[r²SCAN+SOC] C6H6N2O4 (Pc): valence-band spin splitting = 1 meV, spin-orbit-induced spin splitting in the conduction band = 0.00 meV
[r²SCAN+SOC] Mg2BiBr (Cmcm): valence-band spin splitting = 0.00 meV, spin-splitting parameter α of the valence band = 0.00 eV Å, spin-orbit-induced spin splitting in the conduction band = 0.00 meV, linear spin-splitting coefficient of the conduction band = 0.00 eV Å
[r²SCAN+SOC] C30H40N2O2S4 (P-1): valence-band spin splitting = 0.00 meV, spin-splitting parameter α of the valence band = 0.00 eV Å, spin-orbit-induced spin splitting in the conduction band = 0.00 meV, linear spin-splitting coefficient of the conduction band = 0.00 eV Å
[r²SCAN+SOC] TlPbSbCl6 (P-31c): valence-band spin splitting = 0.00 meV, spin-splitting parameter α of the valence band = 0.00 eV Å, spin-orbit-induced spin splitting in the conduction band = 0.00 meV, linear spin-splitting coefficient of the conduction band = 0.00 eV Å
[r²SCAN+SOC] NbC2H6SeCl5 (Cmc2_1): valence-band spin splitting = 3 meV, spin-splitting parameter α of the valence band = 0.07 eV Å, spin-orbit-induced spin splitting in the conduction band = 7 meV
[r²SCAN+SOC] Ag3SeF (P2_1/c): valence-band spin splitting = 0.00 meV, spin-splitting parameter α of the valence band = 0.00 eV Å, spin-orbit-induced spin splitting in the conduction band = 0.00 meV, linear spin-splitting coefficient of the conduction band = 0.00 eV Å
[r²SCAN+SOC] C6H11N3 (C2/c): valence-band spin splitting = 0.00 meV, spin-splitting parameter α of the valence band = 0.00 eV Å, spin-orbit-induced spin splitting in the conduction band = 0.00 meV, linear spin-splitting coefficient of the conduction band = 0.00 eV Å
[r²SCAN+SOC] BaCu3InS4 (Ama2): valence-band spin splitting = 0.00 meV, spin-orbit-induced spin splitting in the conduction band = 0.00 meV